Computed values

With r²SCAN+rVV10, we obtain for amorphous Si72Y28 oxynitride with 60% N (remark: a learned potential made the glass) a harmonic heat capacity (100 K) of 0.191 J/(g K), a harmonic heat capacity (150 K) of 0.310 J/(g K), a harmonic heat capacity (200 K) of 0.412 J/(g K), a harmonic heat capacity (250 K) of 0.497 J/(g K), a harmonic heat capacity (300 K) of 0.568 J/(g K) and a harmonic heat capacity (400 K) of 0.671 J/(g K). Calculations on amorphous germanium-antimony-tellurium (32 at.% Ge, 33 at.% Sb and 35 at.% Te) with r²SCAN+rVV10 (remark: a learned potential made the glass) yield a harmonic heat capacity (500 K) of 0.228 J/(g K) and a harmonic heat capacity (600 K) of 0.229 J/(g K). Calculations on intermetallic ZrAu2Zn8 [Immm, orthorhombic] with r²SCAN yield an absorption of a small sphere in water (400 to 700 nm) of 11 μm²/μm³ and an absorption of a small sphere in water (700 to 1350 nm) of 3.5 μm²/μm³. With r²SCAN, we obtain for intermetallic LaRuCu [Imma, orthorhombic] a shear modulus of 24.7 GPa, a Young's modulus of 69.4 GPa, a Poisson ratio of 0.40, a density of 9.26 g/cm³, a hydrostatic bulk modulus of 115 GPa and a universal anisotropy index of 1.5. Calculations on a Hg-on-Al substitution (11-fold site) in intermetallic Cu2Al3 [P-3m1, trigonal] (1-in-18 replacement) with GGA-PBEsol yield a density of states within about 0.4 eV of the Fermi level of 0.272 states/eV per atom. With r²SCAN, we obtain for lanthanum gold gallium silicide (La2Au4Ga3Si) [P-4m2, tetragonal] an absorption of a small sphere in water (400 to 700 nm) of 20 μm²/μm³ and an absorption of a small sphere in water (700 to 1350 nm) of 6.6 μm²/μm³. Calculations on the random-alloy phase of SnTe0.733As0.267 [Fm-3m, cubic] with r²SCAN+rVV10 yield a mixing energy of 34.1 meV/atom, an interaction parameter of 0.349 eV per shared site, a density of 6.60 g/cm³ and a volume above Vegard's law of -0.4 %. With r²SCAN, we obtain for the Sr 3d core level of Aurivillius-phase SrBi2Ta2O9 [Cmc21] (reference: strontium, in space group 225) a binding energy from the valence band top of 130.92 eV, a binding energy shift of -3.28 eV, an initial state part of the shift of -4.86 eV and a screening part of the shift of 1.58 eV. With r²SCAN, we obtain for intermetallic Pd3Cu2Au3 [Pmmm, orthorhombic] a volume of 15 Å³/atom. With r²SCAN, we obtain for Sr4ZnTi3O12 [Im-3m] a net moment of 0.1 μB/atom. Calculations on MgB9N [R-3m, rhombohedral] with r²SCAN yield a mean linear thermal expansion at 300 K of 4.3 ppm/K, a mean linear thermal expansion from 300 to 1000 K of 6.9 ppm/K, a fully quasi harmonic thermal expansion at 300 K of 4.4 ppm/K, a mean Gruneisen parameter at 300 K of 1.11, a thermal pressure at 300 K of 2.7 MPa/K and a zero point swelling of 1.24 % of volume. With r²SCAN, we obtain for L12 PdNi3 a lattice constant a of 3.608 Å, a density of 9.990 g/cm³ and a mean distance to the nearest neighbour of 2.551 Å. With r²SCAN, we obtain for monazite-type SrSeO4 a bulk over shear modulus of 1.99, a longitudinal sound speed of 4.82 km/s, a transverse sound speed of 2.64 km/s, a mean sound speed of 2.95 km/s, a Debye temperature of 359 K and a minimum lattice thermal conductivity of 0.94 W/(m K). Calculations on barium scandium zirconium oxide (Ba3Sc2ZrO9) [P-3m1, trigonal] ((11-20) plane strained biaxially by +4.5%) with HSEsol+SOC yield a calculated band gap of 0.0 eV. Calculations on intermetallic BaNiRh2 [R-3m, rhombohedral] with r²SCAN with spin–orbit coupling yield an orbital moments (spins along c, Ni) of 0.028 μB and an orbital moments (spins along a, Ni) of 0.057 μB. With r²SCAN, we obtain for BaBiO3 [Pm-3m] an electrons per atom (filled shells, O 2p) of 5.1 and a band centre from the Fermi level (filled shells, O 2p) of -3.44 eV.